Simulation summary

Compound; Space group; Theory; Result
orthorhombic perovskite SZO; Pnma; rigid-ion Morse (force field); "unit cell volume 280.5 Å³; number of formula units Z 4"
β-cristobalite-type GeO2; I-42d; PET-MAD-S 1.6 (machine-learned potential); "unit cell volume (Z = 4) 191.5 Å³; volume per atom 15.96 Å³"
CsRbV2N4; F-43m; PBEsol; "unit cell volume 561.8 Å³; number of formula units Z 4; volume per atom 17.56 Å³"
antifluorite sodium sulphide; -; RPBE; "unit cell volume (12 atoms) 297.6 Å³; volume per atom 24.80 Å³"
MnFe2PtCo8; Pmm2; PET-OMat-S (machine-learned potential); "unit cell volume 137.9 Å³; number of formula units Z 1"
bismuth(III) selenide; C2/m; vdW-DF-C09; unit cell volume (10 atoms) 289.2 Å³
Ba3Y(BO3)3; R-3; r²SCAN; "cell volume (hexagonal axes) 1381 Å³; number of atoms in the cell 96"
PdAg; P-6m2; PET-MAD-S 1.6 (machine-learned potential); "volume of the conventional unit cell 32.13 Å³; number of formula units Z 1"
BaSi2; P4332; MACE-MPA-0 (machine-learned potential); cell volume V (Z = 4) 304.1 Å³
Y2PoTe; P4/mmm; PET-MAD-S 1.6 (machine-learned potential); "cell volume V 121.6 Å³; number of formula units Z 1; volume per atom 30.40 Å³"
Mg3PdCu8; P-4m2; PBEsol; conventional cell volume (Z = 1) 161.8 Å³
Ti3PdZn2; P4mm; PBEsol; "unit cell volume (6 atoms) 90.66 Å³; volume per atom 15.11 Å³"